PbZrO4 (I41/a)
functional: r²SCAN
incompressibility: 172 GPa